1. silver plutonium oxide AgPu₄O₁₂ in P1̄, #2: r2SCAN+U V/N 16.4 Å3/atom
2. FeCoPd₄ intermetallic in P4/mmm, #123: GGA-PBEsol (remark: without LO-TO splitting) top zone-centre optical mode 262 cm⁻¹
3. scandium titanium phosphide ScTiP in Pnma, #62: r2SCAN meta-GGA ΔEf -1.22 eV/atom
4. K2PuZrTe4 in P2/m: r2SCAN+rVV10 ΔEf -1.30 eV/atom